Calculated properties

formula	space group	method	remark	result
Mg2Fe3GeSi2N8	P1, triclinic	DFT (r2SCAN)	-	volume of the unit cell (16 atoms) 176.5 Å³
Cu3Ag	I4/mmm	r2SCAN+rVV10	-	unit-cell volume (8 atoms) 102.0 Å³; volume per atom 12.75 Å³
In2AsSb	C2/m	PET-MAD-S 1.6 (machine-learned potential)	-	unit-cell volume 204.2 Å³; number of formula units Z 2
Bi2Si3S9	P6_3/m, hexagonal	SevenNet-0+D3(BJ) (machine-learned potential)	-	unit cell volume (Z = 2) 716.9 Å³
cubic calcium metasilicate perovskite	-	DFT (PBEsol)	-	unit cell volume (5 atoms) 45.52 Å³; volume per atom 9.105 Å³
TiTaNbSi3	I4mm, tetragonal	DFT (PBE)	-	unit cell volume (12 atoms) 203.0 Å³
Sb6S3Se2Te4	Cm	r2SCAN+D3(BJ)	-	unit-cell volume (Z = 2) 870.8 Å³; volume per atom 29.03 Å³
Cu2MnHfS4	I-42m	MACE-MPA-0 (machine-learned potential)	not the ground state	unit cell volume 329.7 Å³; number of atoms in the cell 16; volume per atom 20.60 Å³
L12 TiAl3	Pm-3m	PET-MAD-S 1.6 (machine-learned potential)	-	unit-cell volume 62.04 Å³; number of formula units Z 1; volume per atom 15.51 Å³
ZrTi5Zn2In4	I4mm, tetragonal	DFT (PBEsol)	-	volume of the unit cell 425.4 Å³; number of formula units Z 2
TaHfInC	P-3m1	rev-vdW-DF2	-	unit cell volume 131.6 Å³; number of formula units Z 2; volume per atom 16.46 Å³
BaLa2ZnO5	I4/mcm, tetragonal	RPBE	-	cell volume (36 atoms) 581.8 Å³
LuPtAl	Pnma, orthorhombic	DFT (r2SCAN)	-	cell volume 224.4 Å³; number of atoms in the cell 12
W2MoN3	P-6m2, hexagonal	PET-MAD-S 1.6 (machine-learned potential)	-	volume of the conventional unit cell (Z = 1) 60.69 Å³
2H-lead(II) iodide	P-3m1, trigonal	SevenNet-l3i5+D3(BJ) (machine-learned potential)	-	conventional cell volume 126.0 Å³; number of formula units Z 1; volume per atom 41.99 Å³
Sc2CSe	R-3m, rhombohedral	DFT (r2SCAN)	-	unit cell volume (hexagonal axes, 12 atoms) 196.0 Å³
niobium	-	DFT (r2SCAN)	-	cell volume V 35.99 Å³; number of atoms in the cell 2; volume per atom 18.00 Å³
YGaAl3N5	Imm2	DFT (PBEsol)	-	unit cell volume 238.6 Å³; number of atoms in the cell 20; volume per atom 11.93 Å³
HfNi2B2	Fmmm, orthorhombic	hybrid DFT (HSE06)	-	volume of the unit cell 201.7 Å³; number of atoms in the cell 20
MgTi2O5	C2/c	DFT (r2SCAN)	-	conventional cell volume 336.3 Å³; number of formula units Z 4; volume per atom 10.51 Å³
PbSb2Se2S2	R-3m	r2SCAN+rVV10	-	unit cell volume (hexagonal axes) 549.6 Å³; number of atoms in the cell 21
Hf2SiGe	Pmn2_1, orthorhombic	hybrid DFT (HSE06)	-	unit-cell volume 140.6 Å³; number of formula units Z 2
Cu2Ti3TeP6O24	R3	DFT (PBEsol)	-	conventional cell volume (hexagonal axes) 1371 Å³; number of formula units Z 3
Sc3CoPd	Fmmm, orthorhombic	DFT (r2SCAN)	-	unit-cell volume (40 atoms) 737.6 Å³
K2NaAlH6	Fm-3m, cubic	r2SCAN+rVV10	-	unit cell volume 511.6 Å³; number of formula units Z 4
SmRhSe3	Pnma	DFT (r2SCAN)	-	conventional cell volume (20 atoms) 425.8 Å³
LiAl(PO4)(OH)	P-1	r2SCAN+rVV10	-	volume of the unit cell (Z = 2) 159.1 Å³
Ti6IrPt	Pm-3, cubic	DFT (r2SCAN)	-	cell volume (8 atoms) 126.4 Å³
ThNi2Al3	P6/mmm, hexagonal	DFT (r2SCAN)	-	cell volume (6 atoms) 98.22 Å³
Ga2BAs2Sb	Imm2, orthorhombic	PET-OMat-S+D3(BJ) (machine-learned potential)	-	unit cell volume 252.8 Å³; number of atoms in the cell 12
Ta3Te4	P63/m	r2SCAN+rVV10	-	volume of the unit cell 359.7 Å³; number of formula units Z 2
gamma-iron	-	DFT (r2SCAN)	not the ground state; doubtful	volume of the unit cell (4 atoms) 48.53 Å³